DFT results

Task: estimate the DFT (r2SCAN) result for TiFe4P2 [P42/mnm].
Answer: μ_Ti -0.12 μB, μ_Fe 2.39 μB and μ_P -0.04 μB

Task: estimate the DFT (r2SCAN) result for Eu2VSbO7 [Ima2, #46].
Answer: μ_V 0.95 μB

Task: estimate the DFT (r2SCAN) result for LaCoCuSi2 [I-4m2].
Answer: μ_Co 1.55 μB and μ_Cu 0.07 μB

Q: What does r2SCAN+rVV10 give for Rb3ThNp3Se8 [C2/m, #12]?
A: The μ_Th is 0.04 μB.

Task: estimate the DFT (r2SCAN) result for HfTa2Mn3 [P4/mmm].
Answer: μ_Hf -0.08 μB and μ_Ta -0.11 μB

Task: estimate the DFT (r2SCAN) result for FeCuSb6 [C2/m, #12].
Answer: μ_Fe 0.70 μB

Q: What does DFT (r2SCAN) give for K4NpTa3O12 [Im-3m, #229]?
A: The μ_Np is 1.76 μB.

Q: What does r2SCAN+U give for Sr10CuRu4O20 [I4/m, #87]?
A: The μ_Cu is 0.69 μB.

Task: estimate the DFT (r2SCAN) result for Na2CeYS4 [P2/m].
Answer: μ_Ce 0.99 μB

Q: What does DFT (r2SCAN) give for ZrVAl [Imma, #74]?
A: The μ_Zr is 0.20 μB.

Q: What does DFT (r2SCAN) give for Ti3CoNi2 [P4/mmm, #123]?
A: The μ_Co is -1.39 μB and the μ_Ni is 0.11 μB.

Task: estimate the r2SCAN+rVV10 result for K3Y3PuS8 [R-3m, #166].
Answer: μ_Pu 4.00 μB

Q: What does DFT (r2SCAN) give for MnRuZn2 [I4/mmm]?
A: The μ_Mn is 3.79 μB, the μ_Ru is 0.80 μB and the μ_Zn is -0.05 μB.

Q: What does r2SCAN+U give for Ba3Fe2TiO9 [P-3m1, #164]?
A: The μ_Fe is 3.61 μB and the μ_Ti is 0.06 μB.

Task: estimate the DFT (r2SCAN) result for Fe2Ni3 [C2/m].
Answer: μ_Fe 3.03 μB

Task: estimate the DFT (r2SCAN) result for Sc2NiPt2 [Immm, #71].
Answer: μ_Ni 0.15 μB

Q: What does r2SCAN+U give for Rb2NaNpBr6 [P21/c]?
A: The μ_Np is 3.77 μB.

Task: estimate the r2SCAN+rVV10 result for Ag2PuCl6 [P21/c, #14].
Answer: μ_Ag -0.03 μB and μ_Pu 3.96 μB

Task: estimate the DFT (r2SCAN) result for ScCo6Zn6 [Immm].
Answer: μ_Sc -0.16 μB

Q: What does r2SCAN+U give for Cu3MgFe2O8 [R-3m, #166]?
A: The μ_Cu is -0.85 μB and the μ_Fe is 3.71 μB.

Q: What does DFT (r2SCAN) give for Sc9GaAl2 [P4/mmm, #123]?
A: The μ_Ga is -0.08 μB and the μ_Al is -0.06 μB.

Q: What does r2SCAN+U give for Li4Mn3Sb(PO4)4 [P1]?
A: The μ_Sb is -0.10 μB.

Q: What does DFT (r2SCAN) give for Sc4InBiO [Cmcm]?
A: The μ_In is -0.04 μB and the μ_Bi is -0.04 μB.

Task: estimate the r2SCAN+U result for Sr2VF6 [P21/c, #14].
Answer: μ_V 2.21 μB